DFT results

Compound & Symmetry & Method & Result \\
\hline
Hf6 Ni1 P2 & P$\bar{6}$2m & r²SCAN & ε$_2$^inter(3 eV) 16; ε$_2$^inter(5 eV) 11 \\
Au1 Ga6 Zn12 & R$\bar{3}$ & r²SCAN & ε$_2$^inter(3 eV) 12; ε$_2$^inter(5 eV) 2.9 \\
Si1 Sr2 Zn1 & P2$_1$/m & r²SCAN & ε$_2$^inter(3 eV) 9.3; ε$_2$^inter(5 eV) 5.6 \\
LuRu & Pm-3m & r²SCAN & ε$_2$^inter(0.5 eV) 19; ε$_2$^inter(0.75 eV) 7.0; ε$_2$^inter(1 eV) 3.1; ε$_2$^inter(1.25 eV) 4.7; ε$_2$^inter(1.5 eV) 5.4; ε$_2$^inter(2 eV) 8.3 \\
In2 Y1 & P6/mmm & r²SCAN & ε$_2$^inter(0.5 eV) 25; ε$_2$^inter(0.75 eV) 39; ε$_2$^inter(1 eV) 35; ε$_2$^inter(1.25 eV) 33; ε$_2$^inter(1.5 eV) 29; ε$_2$^inter(2 eV) 26 \\
Ag6 Ba2 La1 & P6/mmm & r²SCAN & ε$_2$^inter(3 eV) 5.4; ε$_2$^inter(5 eV) 4.2 \\
Hf1 Ni1 Pt1 & P4/nmm & r²SCAN & ε$_2$^inter(0.5 eV) 41; ε$_2$^inter(0.75 eV) 60; ε$_2$^inter(1 eV) 38; ε$_2$^inter(1.25 eV) 35; ε$_2$^inter(1.5 eV) 33; ε$_2$^inter(2 eV) 38 \\
ZrTiAs2 & P63mc & r²SCAN & ε$_2$^inter(3 eV) 13; ε$_2$^inter(5 eV) 9.1 \\
Ca1 Cu4 Si3 & P4/mmm & r²SCAN & ε$_2$^inter(0.5 eV) 52; ε$_2$^inter(0.75 eV) 41; ε$_2$^inter(1 eV) 24; ε$_2$^inter(1.25 eV) 15; ε$_2$^inter(1.5 eV) 12; ε$_2$^inter(2 eV) 6.1 \\
Au2 Ga1 Sc3 & P4/mmm & r²SCAN & ε$_2$^inter(0.5 eV) 55; ε$_2$^inter(0.75 eV) 42; ε$_2$^inter(1 eV) 27; ε$_2$^inter(1.25 eV) 22; ε$_2$^inter(1.5 eV) 18; ε$_2$^inter(2 eV) 14 \\
Au2 Bi2 Pd1 & C2/m & r²SCAN & ε$_2$^inter(3 eV) 14; ε$_2$^inter(5 eV) 6.1 \\
In3 Mg2 Zn2 & Cmmm & r²SCAN & ε$_2$^inter(0.5 eV) 109; ε$_2$^inter(0.75 eV) 95; ε$_2$^inter(1 eV) 77; ε$_2$^inter(1.25 eV) 46; ε$_2$^inter(1.5 eV) 36; ε$_2$^inter(2 eV) 24 \\
Ge1 Nb5 Ru6 & Immm & r²SCAN & ε$_2$^inter(3 eV) 31; ε$_2$^inter(5 eV) 15 \\
Al8 Ca3 Cu3 & C2/m & r²SCAN & ε$_2$^inter(3 eV) 14; ε$_2$^inter(5 eV) 5.0 \\
Sc3RuGe3 & C2/m & r²SCAN & ε$_2$^inter(0.5 eV) 56; ε$_2$^inter(0.75 eV) 37; ε$_2$^inter(1 eV) 30; ε$_2$^inter(1.25 eV) 21; ε$_2$^inter(1.5 eV) 15; ε$_2$^inter(2 eV) 14 \\
SrAg2BSe4 & I222 & r²SCAN & ε$_2$^inter(3 eV) 3.5; ε$_2$^inter(5 eV) 6.2 \\